Computed values

Q: What does r²SCAN give for α-Hf?
A: The volume of the conventional unit cell is 44.47 Å³ and the number of atoms in the cell is 2.

Q: What does HSE06 give for cubic LaPd3B (space group Pm-3m, no. 221)?
A: The volume of the conventional unit cell is 84.43 Å³, the number of atoms in the cell is 5 and the volume per atom is 16.89 Å³.

Q: What does GGA-PBE give for V3Nb3CN5 (space group Cm)?
A: The volume of the conventional unit cell (24 atoms) is 237.3 Å³ and the volume per atom is 9.889 Å³.

Task: estimate the rev-vdW-DF2 result for 1T-PtSe2.
Answer: volume of the conventional unit cell 61.63 Å³ and number of formula units Z 1

Q: What does r²SCAN give for rhombohedral K6TaNbSe8 (space group R3, no. 146)?
A: The volume of the conventional unit cell (hexagonal axes) is 1567 Å³ and the number of formula units Z is 3.

Q: What does r2SCAN+rVV10 give for Li3PaI2Cl6 (space group C2/m)?
A: The volume of the conventional unit cell (Z = 2) is 649.0 Å³.

Task: estimate the r²SCAN result for hexagonal Zr3VAs5 (space group P6_3/mcm, no. 193).
Answer: volume of the conventional unit cell 329.0 Å³ and number of formula units Z 2

Q: What does GGA-PBEsol give for tetragonal GaNbO4 (space group I4_1md, no. 109)?
A: The volume of the conventional unit cell (Z = 4) is 260.6 Å³.

Task: estimate the HSE03 result for tetragonal CaRuRhP2 (space group I-4m2, no. 119).
Answer: volume of the conventional unit cell (Z = 2) 155.7 Å³ and volume per atom 15.57 Å³

Q: What does SOGGA give for orthorhombic ScGa2YN4 (space group Pmm2, no. 25)?
A: The volume of the conventional unit cell is 107.9 Å³ and the number of formula units Z is 1.

Q: What does B1WC give for trigonal ZnHgTe2 (space group P3m1, no. 156)?
A: The volume of the conventional unit cell is 123.4 Å³ and the number of formula units Z is 1.

Task: estimate the r²SCAN result for trigonal MgHg2SeTe2 (space group P3m1, no. 156).
Answer: volume of the conventional unit cell (6 atoms) 196.6 Å³

Q: What does r²SCAN give for LaPuOF5 (space group P-6m2)?
A: The volume of the conventional unit cell is 101.8 Å³ and the number of atoms in the cell is 8.

Q: What does r²SCAN give for Ag2GeTeS2 (space group Imm2)?
A: The volume of the conventional unit cell is 303.4 Å³ and the number of atoms in the cell is 12.

Task: estimate the LDA result for zinc-blende CdS (space group F-43m).
Answer: volume of the conventional unit cell 191.8 Å³, number of atoms in the cell 8 and volume per atom 23.98 Å³

Q: What does BEEF-vdW give for monoclinic VMoGe4 (space group C2/m, no. 12)?
A: The volume of the conventional unit cell is 182.1 Å³, the number of atoms in the cell is 12 and the volume per atom is 15.17 Å³.

Task: estimate the EAM (force field) result for orthorhombic Au4Al3 (space group Fmmm, no. 69) (remark: doubtful: it relaxed to a cell whose proportions differ from the given one's by over 8%).
Answer: volume of the conventional unit cell 489.1 Å³, number of formula units Z 4 and volume per atom 17.47 Å³

Q: What does PET-MAD-S 1.6+D3(BJ) (machine-learned potential) give for tetragonal Cd2TeSe (space group P-4m2, no. 115)?
A: The volume of the conventional unit cell is 125.7 Å³, the number of formula units Z is 1 and the volume per atom is 31.42 Å³.

Task: estimate the GGA-PBEsol result for tetragonal ZrNi4As2 (space group P4_2/mnm, no. 136).
Answer: volume of the conventional unit cell 181.8 Å³ and number of formula units Z 2

Q: What does GGA-PBE give for VCoCu (space group I4mm)?
A: The volume of the conventional unit cell is 72.08 Å³, the number of formula units Z is 2 and the volume per atom is 12.01 Å³.

Task: estimate the r²SCAN result for InGa3Al3 (space group I4mm).
Answer: volume of the conventional unit cell (14 atoms) 257.0 Å³

Task: estimate the r²SCAN result for MnCo3 (space group R-3m).
Answer: volume of the conventional unit cell (hexagonal axes, 12 atoms) 138.7 Å³ and volume per atom 11.56 Å³

Task: estimate the GGA-PBEsol result for cubic Cd3ZnTe4 (space group P-43m, no. 215).
Answer: volume of the conventional unit cell (8 atoms) 260.9 Å³ and volume per atom 32.61 Å³

Task: estimate the HSE06 result for monoclinic NbSi4GeC4 (space group Cm, no. 8).
Answer: volume of the conventional unit cell 250.9 Å³, number of formula units Z 2 and volume per atom 12.55 Å³

Q: What does r²SCAN give for cubic K3Pt4Pb4 (space group I-43m, no. 217)?
A: The volume of the conventional unit cell is 601.7 Å³, the number of formula units Z is 2 and the volume per atom is 27.35 Å³.

Task: estimate the r2SCAN+rVV10 result for monoclinic Rb2Li2CeSe4 (space group C2/m, no. 12).
Answer: volume of the conventional unit cell (Z = 2) 493.7 Å³

Task: estimate the LDA result for hexagonal ScPdAg (space group P6_3/mmc, no. 194).
Answer: volume of the conventional unit cell 99.84 Å³, number of atoms in the cell 6 and volume per atom 16.64 Å³

Q: What does r²SCAN give for monoclinic Be4H3Cl5 (space group P2, no. 3)?
A: The volume of the conventional unit cell (Z = 1) is 201.1 Å³.

Q: What does PET-OMat-S (machine-learned potential) give for trigonal Ta3Mo2CN4 (space group P3m1, no. 156)?
A: The volume of the conventional unit cell is 107.1 Å³ and the number of formula units Z is 1.

Q: What does r²SCAN give for orthorhombic SrNb2O6 (space group Pbam, no. 55)?
A: The volume of the conventional unit cell is 240.6 Å³, the number of atoms in the cell is 18 and the volume per atom is 13.37 Å³.

Q: What does MEAM (force field) give for orthorhombic Mn3CoNi4 (space group Cmmm, no. 65) (remark: doubtful: it relaxed to a cell whose proportions differ from the given one's by over 8%)?
A: The volume of the conventional unit cell (Z = 2) is 184.0 Å³.

Task: estimate the r²SCAN result for Zr3Zn2O (space group P4132).
Answer: volume of the conventional unit cell (Z = 4) 387.2 Å³